## SrIn4 (R-3m)
r2SCAN results
total magnetic moment: 0.00 μB per formula unit